First-principles data

Crystal & Symmetry & Case & Method & Remark & Polycrystalline longitudinal sound velocity [km/s] & Isotropic aggregate VS [km/s] & Debye temperature from elastic wave velocities [K] \\
\hline
cubic ScIrCoGe & F4̄3m, no. 216 & with the lattice vectors of ScIrCoSn & PET-OMat-S (machine-learned potential) & - & 4.103 & 1.755 & 233.3 \\
cubic CoCuP & F4̄3m, no. 216 & with the lattice vectors of CoCuAs & optPBE-vdW & doubtful & 4.427 & 2.499 & 339.7 \\
cubic MnNiZn₆ & Fm3̄m, no. 225 & - & MACE-MPA-0 (machine-learned potential) & not the ground state & 4.507 & 2.345 & 327.4 \\
rhombohedral LuGaB₂O₆ & R3̄, no. 148 & - & DFT (r2SCAN) & - & 7.018 & 3.773 & 583.9 \\